Calculated properties

Calculations on a magnesium-for-yttrium substitution in YSc2N3 (P-3m1) (in the growth regime where the defect forms most readily) with r2SCAN with HSE06 band edges yield a formation energy with the Fermi level at midgap of 0.73 eV.

With r2SCAN with HSE06 band edges, we obtain for a dysprosium-for-indium substitution in CuAu-ordered copper indium disulfide (in the growth regime where the defect forms most readily) a formation energy with the Fermi level at midgap of 0.93 eV.

Calculations on a zirconium-for-samarium substitution in Li3SmSb2 (P-3m1) (in the growth regime where the defect forms most readily) with r2SCAN with HSE06 band edges (remark: further charges may be stable) yield a formation energy with the Fermi level at midgap of 0.63 eV.

With r2SCAN with HSE06 band edges, we obtain for a vacant scandium site in yttrium orthoscandate (Ibca) (8b lattice site, (x, y, z) = (0.25, 0.25, 0.25), growth limit where this defect forms most easily) (remark: further charges may be stable) a formation energy with the Fermi level at midgap of 1.44 eV.